Calculated properties

PBEsol+D3(BJ) run on K2SBr6 [Fm-3m] finished: unit cell volume (36 atoms) = 987.4 Å³
PBEsol+D3(BJ) run on Zn3Cd3STe5 [P3m1] finished: unit cell volume (12 atoms) = 347.0 Å³, volume per atom = 28.92 Å³
optPBE-vdW run on RuKO3 [P2_1/m] finished: unit cell volume (10 atoms) = 146.4 Å³
HISS run on NbZr2C2N [I4/mmm] finished: unit cell volume = 143.1 Å³, number of atoms in the cell = 12
DFT-PBEsol run on Ag2CdGeSSe3 [P1] finished: unit cell volume = 397.1 Å³, number of formula units Z = 2
DFT-r2SCAN run on Zr3Pt4 [R-3] finished: unit cell volume (hexagonal axes, Z = 6) = 763.6 Å³, volume per atom = 18.18 Å³
DFT-r2SCAN run on KCu3S2 [P-3m1] finished: unit cell volume = 139.1 Å³, number of atoms in the cell = 6
DFT-r2SCAN run on AgRbCl2 [P-3m1] finished: unit cell volume (Z = 1) = 109.5 Å³
DFT-r2SCAN run on BiIn2CuSe2 [I-4m2] finished: unit cell volume = 346.2 Å³, number of formula units Z = 2
r2SCAN+rVV10 run on Pt3Cd2HgTe6Cl6 [P-31m] finished: unit cell volume (Z = 1) = 478.3 Å³
DFT-HSE06 run on CuKF2 [I-42d] finished: unit cell volume (Z = 4) = 262.0 Å³
DFT-r2SCAN run on Ti3Ta [Imm2] finished: unit cell volume (Z = 2) = 140.5 Å³, volume per atom = 17.56 Å³
SevenNet-l3i5+D3(BJ) (machine-learned potential) run on ZnV2O6 [Amm2] finished: unit cell volume (18 atoms) = 275.2 Å³
PET-OMat-S (machine-learned potential) run on ULi2N2 [P-3m1] finished: unit cell volume (Z = 1) = 58.07 Å³
revTPSS run on ScInB2Sb4 [I-42m] finished: unit cell volume (Z = 2) = 381.7 Å³
PET-OMat-S (machine-learned potential) run on W5TaNi2 [P-4m2] finished: unit cell volume = 121.3 Å³, number of formula units Z = 1